Computed values

formula	space group	system	theory	energy given off on taking up O2 [eV per molecule]	mass that the first step takes up as O2 [%]
Sc2Ni2In	P4/mbm	species: O2	r²SCAN	11.75	3.7